La2RuIn in Cmcm; r²SCAN; cell volume (16 atoms): 461.8 Å³
Ta11Ru6Hg2 in I4/mmm; r²SCAN; cell volume (Z = 2): 645.6 Å³; volume per atom: 16.99 Å³
C8H8Br2 in P21/c; r²SCAN+rVV10; unit cell volume: 401.0 Å³; number of atoms in the cell: 36; volume per atom: 11.14 Å³
ZrIr2Ga in I4/mmm; r²SCAN; unit cell volume (Z = 2): 126.4 Å³; volume per atom: 15.80 Å³
MnSiN2 in P41212; r²SCAN; conventional cell volume: 176.2 Å³; number of atoms in the cell: 16
AgBiCr2O8 in I-4; PBEsol; volume of the unit cell (Z = 2): 293.5 Å³; volume per atom: 12.23 Å³
InGaNAs in R3m; PET-MAD-S 1.6 (machine-learned potential); unit cell volume (hexagonal axes, 12 atoms): 227.5 Å³; volume per atom: 18.96 Å³
TaNbS5 in Pmm2; PBEsol; volume of the conventional unit cell (Z = 2): 374.8 Å³
LuSeCl in F-43m; PBEsol; unit cell volume (12 atoms): 286.1 Å³
Cs4Mo4(NSO3)(SO4)7 in P1; r²SCAN+U; volume of the unit cell: 763.2 Å³; number of formula units Z: 1; volume per atom: 15.90 Å³
Ti in P6/mmm; r²SCAN+rVV10; unit cell volume: 50.62 Å³; number of atoms in the cell: 3; volume per atom: 16.87 Å³
BaPt2Al in Pnma; r²SCAN; unit cell volume (16 atoms): 349.0 Å³